Ni$_{21}$Sn$_{2}$P$_{6}$ (Fm$\bar{3}$m) by r²SCAN -> volume of the conventional unit cell 1333 Å³, number of formula units Z 4
In$_{3}$Al$_{2}$GaN$_{5}$As (Cm) by r²SCAN -> volume of the conventional unit cell 353.7 Å³, number of atoms in the cell 24
Ag$_{2}$GaAlO$_{4}$ (P$\bar{3}$m1) by r²SCAN -> conventional cell volume (8 atoms) 91.92 Å³
Th2RuPdSb4 (P-4m2) by GGA-PBEsol -> unit cell volume 187.8 Å³, number of atoms in the cell 8
Rb5Li3O4 (P-43m) by r²SCAN -> cell volume 249.0 Å³, number of atoms in the cell 12
Ti4AlSiC2 (P-6m2) by r²SCAN -> unit cell volume 106.8 Å³, number of formula units Z 1, volume per atom 13.35 Å³
InGaAl2P4 (I-4) by GGA-PBEsol -> unit cell volume 343.6 Å³, number of formula units Z 2, volume per atom 21.47 Å³
WTa$_{5}$Ag$_{2}$ (P$\bar{4}$m2) by EAM (force field) -> cell volume V 146.0 Å³, number of formula units Z 1
Cu2GaBTe3Se (P1) by PET-MAD-S 1.6 (machine-learned potential) -> unit-cell volume 185.1 Å³, number of formula units Z 1
BaSrZr$_{2}$O$_{6}$ (Amm2) by GGA-PBE -> cell volume V 297.7 Å³, number of atoms in the cell 20, volume per atom 14.89 Å³
Ni6Ga2O9 (P-31m) by HSE -> unit cell volume (Z = 1) 161.8 Å³, volume per atom 9.520 Å³
Sc3In4Si2 (P-62m) by vdW-DF-cx -> unit-cell volume 189.0 Å³, number of atoms in the cell 9, volume per atom 21.00 Å³
V$_{4}$Nb (R$\bar{3}$m) by GGA-PBEsol -> cell volume (hexagonal axes) 208.4 Å³, number of atoms in the cell 15
AgInTe$_{4}$ (P$\bar{1}$) by GGA-PBEsol -> conventional cell volume 166.2 Å³, number of atoms in the cell 6
Hf$_{2}$Zr$_{2}$N$_{3}$ (R3m) by PET-MAD-S 1.6 (machine-learned potential) -> volume of the conventional unit cell (hexagonal axes) 285.0 Å³, number of formula units Z 3
Zr$_{7}$Pd$_{3}$ (P6$_{3}$mc) by r²SCAN -> unit cell volume (Z = 2) 426.6 Å³, volume per atom 21.33 Å³
LuPS$_{4}$ (P2$_{1}$/c) by r2SCAN+rVV10 -> volume of the unit cell 549.6 Å³, number of atoms in the cell 24
Mo$_{2}$SiSe$_{4}$S$_{2}$ (Pc) by r²SCAN -> unit cell volume 902.5 Å³, number of formula units Z 4
Ir$_{3}$RhIn$_{4}$ (Im$\bar{3}$m) by TM -> volume of the conventional unit cell 264.6 Å³, number of atoms in the cell 16
Cs$_{2}$Rb$_{2}$AsI (Cm) by GGA-PBEsol -> unit cell volume (Z = 2) 643.3 Å³
ScTi3V4Mo4B8C4 (Cmmm) by r²SCAN -> unit-cell volume (Z = 2) 486.7 Å³
AlSb(BO$_{3}$)$_{2}$ (R$\bar{3}$) by r²SCAN -> unit cell volume (hexagonal axes, 30 atoms) 297.3 Å³, volume per atom 9.910 Å³
Li$_{7}$Mg$_{2}$F$_{11}$ (P1) by r²SCAN -> unit cell volume (20 atoms) 184.6 Å³, volume per atom 9.230 Å³
In$_{4}$AlGa$_{3}$P$_{8}$ (P3m1) by MACE-MPA-0 (machine-learned potential) -> unit-cell volume 379.4 Å³, number of formula units Z 1
WMnFeZn (F-43m) by GGA-PBEsol -> cell volume V 195.0 Å³, number of formula units Z 4
HfTi$_{2}$C$_{3}$ (P3m1) by GGA-PBEsol -> volume of the conventional unit cell 82.60 Å³, number of atoms in the cell 6
Zr$_{5}$RuSb$_{3}$ (P6$_{3}$/mcm) by r²SCAN -> volume of the conventional unit cell (Z = 2) 383.8 Å³
VGe$_{2}$ (I4/mmm) by mBEEF -> unit-cell volume (Z = 2) 84.94 Å³
LaIn$_{2}$I$_{5}$ (P2$_{1}$/m) by r2SCAN+rVV10 -> cell volume V (Z = 2) 634.9 Å³
Ba2CaCu2HgO6 (P4/mmm) by r2SCAN+U -> volume of the conventional unit cell 192.0 Å³, number of formula units Z 1, volume per atom 16.00 Å³
ordered Hf$_{0.25}$Ti$_{0.75}$O$_{2}$ (P$\bar{4}$m2) by r2SCAN+U -> volume of the unit cell 145.2 Å³, number of atoms in the cell 12
InCu$_{3}$O$_{2}$ (R$\bar{3}$m) by r²SCAN -> volume of the conventional unit cell (hexagonal axes, Z = 3) 283.3 Å³